Task: estimate the r2SCAN meta-GGA result for Pt6Ge2Si (space group P-62m).
Answer: C11 260 GPa, C12 213 GPa, C13 174 GPa, C33 220 GPa and C44 73.7 GPa

Q: What does r2SCAN meta-GGA give for Zr4CuN2 (space group Cmcm)?
A: The C11 is 325 GPa, the C12 is 126 GPa, the C13 is 98.6 GPa, the C22 is 301 GPa, the C23 is 116 GPa and the C33 is 313 GPa.

Task: estimate the r²SCAN+rVV10 result for FrRbTiSe3 (space group C2/m).
Answer: mean Bader charge on francium atoms 0.81 e, mean Bader charge on rubidium atoms 0.82 e, mean Bader charge on titanium atoms 1.67 e and mean Bader charge on selenium atoms -1.10 e

Q: What does revM06 give for BaAuBi (space group P63/mmc)?
A: The computed direct gap Eg,dir is 0.878 eV.